We ran MACE-MPA-0 (machine-learned potential) on CrSe (chromium(II) selenide) [P63/mmc] and found that its formation energy is -0.29 eV/atom. We ran DFT-r2SCAN on La2RuAl3 [P63/mmc] and found that its formation energy is -0.57 eV/atom. When Hg6SeSTe4 [C2] is calculated with DFT (LDA) (remark: doubtful: it includes the strain energy of another functional's geometry), the formation energy is -0.05 eV/atom. When Ti6Al2O [P-3m1] is calculated with DFT-r2SCAN, the formation energy is -0.94 eV/atom.